DFT results

Within r²SCAN, Cs2CuAs2O7 (space group Imm2) is found to have a density of 3.38 g/cc and a cohesive energy Ec of 4.09 eV atom⁻¹.

Within PBE, BAlN2 (space group P3m1) is found to have a calculated direct band gap of 5.226 eV.

Within r²SCAN, beta1-NiZn (space group P4/mmm) is found to have a resistivity ρ at 300 K of 3.9 μΩ·cm.

Zn2GeSe4 (space group I-42m) was studied in perturbation theory for the dielectric response (r²SCAN), where its high-frequency dielectric constant ε∞ used in the polaron model equals 6.81.